First-principles data

1. ordered Cd0.125Zn0.875S (#156): r2SCAN+D3(BJ) formation enthalpy -0.99 eV atom⁻¹
2. InCdRbF6 (#74): r²SCAN formation enthalpy -2.73 eV atom⁻¹
3. NiMgGe (#139): r²SCAN formation enthalpy -0.33 eV atom⁻¹
4. ordered ZrSe0.25S0.75 (#5): r²SCAN formation enthalpy -1.76 eV atom⁻¹
5. B4C (tetraboron carbide) (#11): r2SCAN+rVV10 formation enthalpy -0.13 eV atom⁻¹; vs observed: B4C (R-3m): formation enthalpy = -71.1 kJ/mol (298.15 K)
6. BAl3P2As2 (Pmm2): SCAN+rVV10 formation enthalpy -0.39 eV atom⁻¹
7. VSnMnO6 (#102): r2SCAN+U+rVV10 formation enthalpy -2.08 eV atom⁻¹
8. V3OI7 (#156): r2SCAN+U+rVV10 formation enthalpy -0.76 eV atom⁻¹
9. W4Fe2Ge (I4/mmm): r²SCAN formation enthalpy 0.02 eV atom⁻¹
10. RhMo4Nb5 (#123): r²SCAN formation enthalpy -0.18 eV atom⁻¹
11. Mn13Si3 (P4mm): r²SCAN formation enthalpy -0.15 eV atom⁻¹
12. HgPb3STe3 (#160): TPSS (remark: doubtful: it includes the strain energy of another functional's geometry) formation enthalpy -0.32 eV atom⁻¹